formula	space group	system	method	remark	surface energy [J m⁻²]
In2GeS	I-42d	(101) surface plane	r²SCAN	-	0.62
LuWO4	P2/c	(010) surface plane	r2SCAN+U+rVV10	-	1.20
La3Pd2Ag	R-3c	(11-20) surface, 11.5 Å film	vdW-DF2	doubtful: it includes the strain energy of another functional's geometry	0.76
rubidium phosphate (Rb3PO4)	Pnma	(011) surface plane, top layer Rb, then Rb and O	r²SCAN	-	0.28
K3BP2	C2/c	(110) surface plane, top layer P, then K	r2SCAN+rVV10	-	0.44
Gd2Hg	I4/mmm	(103) surface plane	r²SCAN	-	0.93
D022 niobium trialuminide	-	(100) surface plane, 7.6 Å thick film	vdW-DF-cx	doubtful: it includes the strain energy of another functional's geometry	2.39
Mg2AuAg	Fm-3m	(110) surface plane, 13.9 Å thick film	r²SCAN	-	0.94
Zr4W3Re5	Pm	(10-2) surface plane	r²SCAN	-	3.06
Fe8Co2Si	C2/m	(100) surface plane, 6.9 Å thick film	HISS	doubtful: it includes the strain energy of another functional's geometry	2.26
Sc2Co3Ir	R-3m	(10-11) surface, ending in half a plane of Co over Sc	r²SCAN	-	2.12
NbIrZn	P-62m	(30-32) surface plane	r²SCAN	-	2.17
cubic double perovskite barium magnesium rhenium oxide	-	(110) surface plane, top layer 2 O, then Ba2MgReO2	r²SCAN	-	1.08
Ba2CaReO6	I4/m	(100) surface plane, 5.9 Å thick film	HSE06	doubtful: it includes the strain energy of another functional's geometry	0.89
molybdenum trisulfide (MoS3)	P21/m	(102) surface plane	r2SCAN+rVV10	-	0.25
BiTeS3	P21/m	(113) surface plane	r2SCAN+rVV10	perhaps lowered by a distortion	0.09
Ba8Ni6N7	C2/c	(11-1) surface plane, top layer a half layer of Ba, then BaNi and N	r²SCAN	-	0.73
scandium oxide (Sc2O3)	R-3c	(11-20) surface plane	r²SCAN	-	1.67
PbSnTe2	R-3m	(01-18) surface plane	r2SCAN+rVV10	-	0.42
Sc5Ge4	Pnma	(100) surface plane, top layer 2 Sc, then Ge	r²SCAN	-	1.39
Mg8ScPt6	R-3	(10-11) surface plane, 12.3 Å thick film	PET-OMAD-S (machine-learned potential)	-	1.26
Sc3Cu2Ga	P-3m1	(0001) surface plane	r²SCAN	-	1.53
Al2AsBi	I-42d	(110) surface plane, 4.3 Å thick film	MS0	doubtful: it includes the strain energy of another functional's geometry	0.54
MgZr5Ru6	P-3m1	(10-11) surface plane	r²SCAN	-	2.46
lacunar spinel V4GaS8	F-43m	(001) surface plane, 4.8 Å thick film	GGA-PBEsol	-	0.44
full-Heusler Fe2TaGa	-	(110) surface plane	r²SCAN	-	2.16
Ti4AgAl5	P4/mmm	(110) surface plane, 8.0 Å thick film	r2SCAN+D3(BJ)	-	2.01
Ti2Te2S	R-3m	(0001) surface plane	r2SCAN+rVV10	-	0.18
Ti2ReB2	P4/mbm	(201) surface plane	r²SCAN	-	3.38
BaPdSi	P213	(001) surface plane, 6.6 Å thick film	GGA-PBEsol	-	1.00
indium tungstate (In2W3O12)	Pm	(100) surface plane	r²SCAN	-	0.38
C16 Zr2Ni	I4/mcm	(332) surface, no spin	r2SCAN+rVV10	-	2.16